{"compound": "HfZrN", "space_group": "#156", "method": "DFT (r2SCAN)", "net moment [μB per atom]": 0.07}
{"compound": "NixCa1−xNb2O6 (x = 0.333)", "space_group": "#60", "system": "configurationally random alloy", "method": "r2SCAN+U", "mean nearest neighbour distances (Ni–O) [Å]": 2.12, "mean nearest neighbour distances (Ca–O) [Å]": 2.33}
{"compound": "Co3Si", "space_group": "#194", "system": "Cr-on-Co substitution, 1 in 18", "method": "hybrid DFT (HSE06)", "spin polarisation near the Fermi level [%]": 1.85, "net spin moment of the cell [μB]": 31.28, "largest spin moment on one atom [μB]": 2.967}
{"compound": "herzenbergite (tin(II) sulfide)", "system": "antisite S on the Sn sublattice", "method": "r2SCAN+rVV10 with HSE06 band edges", "remark": "further charges may be stable", "zero phonon line (electron capture at charge 0) [eV]": 0.63, "relaxation energy (electron capture at charge 0) [eV]": 1.00}
{"compound": "Na3MnH8", "space_group": "#121", "method": "DFT (r2SCAN)", "shear modulus [GPa]": 22.9, "Young's modulus [GPa]": 57.4, "Poisson ratio": 0.26, "density [g/cm³]": 2.08, "hydrostatic bulk modulus [GPa]": 38.8, "universal anisotropy index": 0.56}
{"compound": "Ba2BiInTe5", "space_group": "#36", "method": "r2SCAN+rVV10", "bulk over shear modulus": 1.92, "longitudinal sound speed [km/s]": 3.00, "transverse sound speed [km/s]": 1.67, "mean sound speed [km/s]": 1.85, "Debye temperature [K]": 166, "minimum lattice thermal conductivity [W/(m K)]": 0.32}
{"compound": "Zr3Pd4Bi4", "space_group": "#6", "method": "DFT (r2SCAN)", "shear modulus [GPa]": 26.5, "Young's modulus [GPa]": 72.2, "Poisson ratio": 0.36, "density [g/cm³]": 10.2, "hydrostatic bulk modulus [GPa]": 85.1, "universal anisotropy index": 1.1}
{"compound": "2H-WSe2", "space_group": "P63/mmc", "system": "Cl on Se's site next to Mo on W's site", "method": "DFT (r2SCAN)", "lowest energy found relative to the nearest pair (charge +1, 4.14 Å apart) [eV]": 0.04, "lowest energy found relative to the nearest pair (charge +1, 4.81 Å apart) [eV]": 0.04, "lowest energy found relative to the nearest pair (charge +1, 5.28 Å apart) [eV]": 0.04}
{"compound": "Ba12SrAg5", "space_group": "#71", "method": "DFT (r2SCAN)", "volume [Å³ per atom]": 48.8}
{"compound": "InAsS4", "space_group": "#82", "system": "antisite As on the In sublattice, in the growth that favours it most", "method": "r2SCAN+rVV10 with HSE06 band edges", "formation energy with Fermi level in mid gap [eV]": 0.75}
{"compound": "CdAu2Br4", "space_group": "#121", "method": "r2SCAN+rVV10", "nearest neighbours (Cd–Br) [Å]": 2.63, "nearest neighbours (Au–Br) [Å]": 2.66}
{"compound": "LaAu5Ge2", "space_group": "Immm", "method": "DFT (r2SCAN)", "permittivity at 633 nm (ε1)": -2.6, "permittivity at 633 nm (ε2)": 20}
{"compound": "V7Fe", "space_group": "I4/mmm", "method": "DFT (r2SCAN)", "states at the Fermi level per eV per atom of its element (V 3d)": 0.96, "states at the Fermi level per eV per atom of its element (Fe 3d)": 0.47}
{"compound": "Ta(110) on Pd2Si(11−21) (Fe2P structure)", "method": "r2SCAN+rVV10", "remark": "this method failed its lab check", "work of separation [J/m²]": 4.10, "work of adhesion (at most twice the metal's surface energy) [J/m²]": 4.10, "contact angle [degrees]": 64}
{"compound": "Sr3SbN", "space_group": "P63/mmc", "method": "r2SCAN + spin-orbit coupling", "undoped conductivity over relaxation time (a, 600 K) [×10¹⁸ per Ω m s]": 2.8e-05, "undoped conductivity over relaxation time (a, 900 K) [×10¹⁸ per Ω m s]": 0.0023, "undoped conductivity over relaxation time (c, 600 K) [×10¹⁸ per Ω m s]": 8.1e-05, "undoped conductivity over relaxation time (c, 900 K) [×10¹⁸ per Ω m s]": 0.0072}
{"compound": "CsCl-type CoSi", "space_group": "Pm-3m", "system": "-0.75% biaxial strain in the (001) plane", "method": "hybrid DFT (HSE06)", "density of states within about 0.2 eV of the Fermi level [states/eV per atom]": 0.097, "spin polarisation near the Fermi level [%]": 48.57, "largest spin moment on one atom [μB]": 1.077, "energy relative to the unstrained cell [meV/atom]": 0.861, "mean in-plane stress, positive in tension [GPa]": -2.050}